Computed values

Q: What does PBEsol+DMFT give for HfNi7 [P-6m2] ([1-100]–[0001] shear strain: +2.4%)?
A: The electronic heat capacity coefficient is 60.784 mJ/(mol K²).

Q: What does r2SCAN give for Ba2Ag3In2 [Cmcm]?
A: The E_hull is 47 meV atom⁻¹, the cohesive energy of the solid is 2.86 eV/atom, the electronic DOS g(E_F) is 0.49 per eV per atom, the γ_band is 8.19 mJ/(mol K²) and the crystallographic density D_x is 6.80 g cm⁻³.

Q: What does r2SCAN give for V2Ni12P7 [P-6]?
A: The E_hull is 25 meV atom⁻¹, the cohesive energy of the solid is 4.82 eV/atom, the electronic DOS g(E_F) is 0.42 per eV per atom, the γ_band is 20.6 mJ/(mol K²) and the crystallographic density D_x is 7.14 g cm⁻³.

Q: What does r2SCAN give for Ac2Fe2Si2C [C2/m]?
A: The E_hull is 0.0 meV atom⁻¹, the cohesive energy of the solid is 5.17 eV/atom, the electronic DOS g(E_F) is 0.18 per eV per atom, the γ_band is 2.94 mJ/(mol K²), the crystallographic density D_x is 7.50 g cm⁻³ and the heat of formation with spin-orbit effects included is -0.413 eV/atom.

Q: What does r2SCAN give for β-PtO2 [Pnnm]?
A: The direction-averaged CLTE at 300 K is 4.714 ppm/°C, the mode-averaged Grüneisen parameter at T = 300 K is 1.220, the heat capacity C_p at 300 K is 52.68 J/(mol K) and the 298.15 K entropy is 47.52 J/(mol K).

Task: estimate the r2SCAN result for BaMgAgGe2 [I-4m2].
Answer: E_hull 0.0 meV atom⁻¹, cohesive energy of the solid 3.35 eV/atom, electronic DOS g(E_F) 0.26 per eV per atom, γ_band 3.05 mJ/(mol K²) and crystallographic density D_x 5.83 g cm⁻³

Q: What does r2SCAN+rVV10 give for La5AsSe4 [I4/mmm]?
A: The E_hull is 6 meV atom⁻¹, the cohesive energy of the solid is 5.71 eV/atom, the electronic DOS g(E_F) is 0.53 per eV per atom, the γ_band is 12.6 mJ/(mol K²) and the crystallographic density D_x is 6.36 g cm⁻³.

Q: What does r2SCAN, harmonic give for Zn2InGaO5 [P6_3/mmc]?
A: The vibrational contribution to the entropy at 298 K using the r²SCAN functional is 180.0 J/(mol K), the largest vibrational wavenumber at the Brillouin-zone centre (r2SCAN, LO shift omitted) is 636 1/cm, the softest unstable phonon frequency calculated with the r2SCAN functional (negative, or 0 if there is none) is 0 1/cm, the lowest Γ-point optical phonon frequency (r2SCAN, negative if imaginary) is 38 1/cm, the average phonon frequency ⟨ω⟩ calculated with r2SCAN is 339 1/cm and the DFT-r2SCAN zero point energy is 63.1 meV atom⁻¹.